* Cd5OS4(100) (space group I-4m2): DD-RSH-CAM, as a correction to r2SCAN+rVV10 E_vac − E_VBM (DD-RSH-CAM) 6.96 eV, surface electron affinity χ calculated with DD-RSH-CAM 4.61 eV